Computed values

Formula	Space group	Theory	Remark	Total spin moment per formula unit [μB]
Zn5NiMn4	#65	PBE	another spin order may be lower	10.72
HfLuO3F	#2	HSE06	-	0.00
Cs2TeF6	Fm-3m	r2SCAN+rVV10	-	0.00
Si4CS6	#216	r2SCAN+rVV10	-	0.00
In2Hf2C	#194	r²SCAN	-	0.00
PbHgSiTe4	I-4	r2SCAN+rVV10	-	0.00
CuSiO3	#51	PBEsol+D3(BJ)	not the ground state	1.00
NbHf2Co2N5	#1	r²SCAN	-	0.00
AlGaRa	#187	PBEsol	-	0.00
Ta3B2C2	#71	PBE	-	0.00
Pt3Ni4Co2	#12	SOGGA11	-	7.26
Cr9MgTe10	#164	r²SCAN	-	36.0
thortveitite-type Tm2Si2O7	-	r²SCAN	not the ground state	4.00
PtPdSi2	#11	r²SCAN	-	0.00
TiNa2Se3	#15	r2SCAN+rVV10	-	0.00
Ga4Se3S	#11	r2SCAN+rVV10	-	0.00
ZrCo4Sn	F-43m	r²SCAN	-	6.03
MnO	#26	r2SCAN0	-	0.00
Sn3Cs4I12	#166	r2SCAN+rVV10	-	0.00
corundum-type In2O3	-	r2SCAN+rVV10	-	0.00
MgMo2O4	Imma	PBEsol	-	0.00
Ga2Y	#191	PBEsol	-	0.00
TaB6	#156	r²SCAN	-	0.00
AlInK2F8	#1	r²SCAN	-	0.00
Rb2CoFeSe4	Fddd	r2SCAN+rVV10	-	1.00
CaC2O4Cl2	Fdd2	PBE	-	0.00
Pd7Mn	#65	r²SCAN	-	6.60
Pb3Ca	#221	r2SCAN+rVV10	-	0.00
FeK2F5	#62	r2SCAN+U	-	0.00
Co11Mn4Ge5	#87	r²SCAN	-	27.0
B2 TbMg	-	r²SCAN	other calculations of this phase find no net moment	6.64
Fe9PdMn2	#123	r²SCAN	another spin order may be lower	27.08